- C40 TiSi2 [P6222], (11-21) surface: r²SCAN (remark: on (11−21), with the saddle 0.16 eV below the gas) dissociative adsorption barrier of gas-phase NH$_3$ (r2SCAN) 0.00 eV
- Hf$_2$Bi(0 0 1) surface [No. 139]: r²SCAN (remark: on (001), next to Hf) dissociative adsorption barrier of gas-phase NH$_3$ (r2SCAN) 0.53 eV, r2SCAN NH$_3$* dissociation barrier 1.57 eV, transition-state energy E$_{TS}$ for dissociative adsorption of NH$_3$ (r²SCAN) 0.534 eV